{"formula": "HfCoRh₄Zn₂", "sg": "P4/mmm", "xc": "DFT (r2SCAN)", "quadrupole coupling size (Co) [MHz]": 40.2, "highest NQR line (Co) [MHz]": 8.61, "field gradient Vzz (Rh) [×10²¹ V/m²]": 1.04, "field gradient's asymmetry (Rh)": 0.87}
{"formula": "inverse Heusler Fe₂RhGe", "xc": "DFT (r2SCAN)", "mean Bader basin volume (Fe) [Å³]": 10.8, "mean Bader basin volume (Rh) [Å³]": 15.9, "mean Bader basin volume (Ge) [Å³]": 13.3}
{"formula": "Na2MnBr2Cl2", "sg": "Cmmm", "xc": "r2SCAN+U+rVV10 shifted to the HSE06 gap", "refractive index at 589 nm (along a)": 1.76, "refractive index at 589 nm (along b)": 1.74, "refractive index at 589 nm (along c)": 1.77}
{"formula": "FeIr₂", "sg": "Cmcm", "xc": "DFT (r2SCAN)", "mean Bader basin volume (Fe) [Å³]": 9.5, "mean Bader basin volume (Ir) [Å³]": 15.6}
{"formula": "Mg₄RhZn", "sg": "I4/mcm", "xc": "DFT (r2SCAN)", "interband ε2 (0.5 eV)": 38, "interband ε2 (0.75 eV)": 31, "interband ε2 (1 eV)": 19, "interband ε2 (1.25 eV)": 20, "interband ε2 (1.5 eV)": 23, "interband ε2 (2 eV)": 13}
{"formula": "melt-quenched amorphous Ge₂₄Sb₁₃Te₆₃ (at.%)", "xc": "r2SCAN+rVV10", "remark": "a learned potential made the glass; this method failed its lab check; its conductivities tend to be low", "Allen-Feldman thermal conductivity at 300 K [W/(m K)]": 0.153, "thermal diffusivity at 300 K [mm²/s]": 0.127}
{"formula": "Bi₂Ge₃Te₆", "sg": "R3m", "case": "at 300 K", "xc": "r2SCAN+rVV10", "median free path (heat carriers) [nm]": 10, "median speed (heat carriers) [km/s]": 1.1, "median lifetime (heat carriers) [ps]": 8.9}
{"formula": "CaLa₄Cu₆S₁₀", "sg": "P-1", "case": "CB electrons", "xc": "r2SCAN + SOC", "Seebeck coefficient at 900 K (doping 1e+18 per cm³) [μV/K]": -769, "Seebeck coefficient at 900 K (doping 1e+19 per cm³) [μV/K]": -571, "Seebeck coefficient at 900 K (doping 1e+20 per cm³) [μV/K]": -373, "Seebeck coefficient at 900 K (doping 1e+21 per cm³) [μV/K]": -181}
{"formula": "K₃AgU₃S₈", "sg": "R-3m", "xc": "hybrid DFT (HSE06)", "calculated band gap [eV]": 2.1}
{"formula": "TiSi₂O₆", "sg": "C2/c", "case": "at 300 K", "xc": "DFT (r2SCAN)", "median free path (heat carriers) [nm]": 32, "median speed (heat carriers) [km/s]": 3.9, "median lifetime (heat carriers) [ps]": 8.1}
{"formula": "α-PbO", "sg": "P4/nmm", "case": "electrons", "xc": "r2SCAN + SOC", "Seebeck coefficient at 900 K (doping 1e+18 per cm³) [μV/K]": -564, "Seebeck coefficient at 900 K (doping 1e+19 per cm³) [μV/K]": -367, "Seebeck coefficient at 900 K (doping 1e+20 per cm³) [μV/K]": -181}
{"formula": "Ba₃Al₂O₅F₂", "sg": "I4/mmm", "xc": "DFT (r2SCAN)", "volume [Å³/atom]": 14}
{"formula": "K2Nb3O5Cl7", "sg": "C2/c", "xc": "DFT (r2SCAN)", "vibrational free energy (50 K) [meV/atom]": 44, "vibrational free energy (100 K) [meV/atom]": 39, "vibrational free energy (200 K) [meV/atom]": 20, "vibrational free energy (298 K) [meV/atom]": -8, "vibrational free energy (600 K) [meV/atom]": -136, "vibrational free energy (1000 K) [meV/atom]": -362}
{"formula": "CrPt₅", "sg": "P4/mmm", "xc": "MACE-MPA-0 (machine-learned potential)", "volume [Å³/atom]": 15}
{"formula": "BaMnGaF7", "sg": "C2/c", "case": "at 300 K", "xc": "r2SCAN+U", "lattice thermal conductivity [W/(m K)]": 0.93, "isotopically pure lattice thermal conductivity [W/(m K)]": 0.93, "lattice thermal conductivity in 100 nm grains [W/(m K)]": 0.88, "lattice thermal diffusivity [mm²/s]": 0.35, "isochoric heat capacity [MJ/(m³ K)]": 2.68, "heat capacity weighted anharmonic linewidth percent of frequency": 7.5}
{"formula": "TbCl₂F", "sg": "C2/c", "xc": "DFT (r2SCAN)", "highest polar longitudinal frequency [cm-1]": 524}
{"formula": "Co₂(SO₄)₃", "sg": "P-1", "xc": "r2SCAN+U shifted to the HSE06 gap", "refractive index at long wavelengths": 1.92, "electronic permittivity": 3.69, "refractive index at 589 nm": 2.13, "birefringence at long wavelengths": 0.167, "birefringence at 589 nm": 0.282, "onset of direct absorption at 1 per μm [eV]": 2.59}
{"formula": "ScPt6Al", "sg": "P4/mmm", "xc": "DFT (r2SCAN)", "resistivity times mean free path along worst axis [×10⁻¹⁶ Ω m²]": 12.0}
{"formula": "C₅H₁₀N₃O₄P", "sg": "P-1", "xc": "r2SCAN+rVV10", "distance to the next valence band [eV]": 0.18}
{"formula": "YF₃", "sg": "Pmmn", "xc": "HLE17", "calculated smallest direct gap [eV]": 7.857}
{"formula": "BaMoS₄", "sg": "I4₁/a", "xc": "DFT (PBEsol)", "calculated smallest direct gap [eV]": 1.030}
{"formula": "Pr₆Fe₁₃Cd", "sg": "I4/mcm", "xc": "DFT (r2SCAN)", "remark": "4f levels left out", "calculated band gap [eV]": 0.0}
{"formula": "CrAsTe", "sg": "Pca2₁", "xc": "DFT (r2SCAN)", "rms displacement at 298 K (Te, a) [Å]": 0.075, "rms displacement at 298 K (Te, b) [Å]": 0.077, "rms displacement at 298 K (Te, c) [Å]": 0.075}
{"formula": "Sr3Nb2O7", "sg": "Cmcm", "case": "temperature: 300, grain: 20", "xc": "DFT (r2SCAN)", "remark": "without scattering by electrons; metallic, and in good metals electrons carry most of the heat; the lattice part leaves out scattering by electrons, so may be too high", "lattice thermal conductivity in its best direction at 300 K by the Boltzmann equation in r2SCAN [W/(m K)]": 2.63, "mean lattice thermal conductivity with one isotope of each element at 300 K by the Boltzmann equation in r2SCAN [W/(m K)]": 2.20, "lattice thermal conductivity along a at 300 K by the Boltzmann equation in r2SCAN [W/(m K)]": 1.55, "lattice thermal conductivity along b at 300 K by the Boltzmann equation in r2SCAN [W/(m K)]": 2.41, "lattice thermal conductivity along c at 300 K by the Boltzmann equation in r2SCAN [W/(m K)]": 2.63}
{"formula": "BiGaO₃", "sg": "Cm", "xc": "DFT (r2SCAN)", "remark": "elastically unstable", "elastic constant (C11) [GPa]": 237, "elastic constant (C12) [GPa]": 30.2, "elastic constant (C13) [GPa]": 58.7, "elastic constant (C22) [GPa]": 261, "elastic constant (C23) [GPa]": 60.4, "elastic constant (C33) [GPa]": 121}
{"formula": "ZnAlSbTe", "sg": "R3m", "case": "Si on Al's site", "xc": "DD-RSH-CAM", "remark": "further charges may be stable", "transition level above valence band (+1/-1) [eV]": 1.77, "transition level below conduction band (+1/-1) [eV]": 0.51}
{"formula": "ZnSiN₂", "sg": "I-42d", "xc": "SOGGA", "energy of formation [eV/atom]": -0.9}
{"formula": "CaAl₄S₇", "sg": "Pmn2₁", "case": "antisite sulfur on the aluminum sublattice, site 4b at 0.12 0.65 0.22, in the growth that favours it most", "xc": "r2SCAN with HSE06 band edges", "remark": "further charges may be stable", "formation energy with Fermi level in mid gap [eV]": 1.47}
{"formula": "TiO2", "sg": "I41/amd", "case": "C migration by the interstitial mechanism, anatase, charge +4", "xc": "DFT (r2SCAN)", "migration barrier (in all three dimensions) [eV]": 1.41}
{"formula": "Ba₂IrNiO₆", "sg": "Fm-3m", "case": "+3% biaxial strain in the (001) plane", "xc": "PET-OMat-S (machine-learned potential)", "lowest optical phonon at the zone centre (negative if imaginary) [cm⁻¹]": 54.20}
{"formula": "La₂Pt₄Al₃Si", "sg": "P-4m2", "xc": "DFT (r2SCAN)", "electrons per atom (filled shells, Al 3p)": 2.1, "band centre from the Fermi level (filled shells, Al 3p) [eV]": -3.35, "electrons per atom (filled shells, Si 3p)": 2.8, "band centre from the Fermi level (filled shells, Si 3p) [eV]": -3.62}
{"formula": "Sr6N3H2Br", "sg": "P-3m1", "xc": "DFT (r2SCAN)", "energy of formation [eV/atom]": -1.0}